RhNiZn2 [#123] was studied in PET-OMat-S (machine-learned potential), where its lowest zone-centre optic mode frequency (negative when imaginary) equals 74.75 1/cm.
Within DFT-r2SCAN, Ag3AuSe2 [R32] (+1% uniaxial strain along [11-20]) is found to have a lowest zone-centre optic mode frequency (negative when imaginary) of 51.31 1/cm.